First-principles data

magnesium thiogallate (C2/c, No. 15)
functional: r2SCAN+D3
remark: of the electrons alone, at long wavelengths
optical refractive index: 2.28
birefringence magnitude: 0.0654

silver(I) iodide (F-43m, No. 216)
functional: HSE06+D3
remark: of the electrons alone, at long wavelengths
optical refractive index: 2.12
birefringence magnitude: 0.000
observed: refractive index = 2.22 (sphalerite, at 589 nm); AgI (iodyrite, P63mc): size of the birefringence = 0.01 (single crystal, at 589 nm)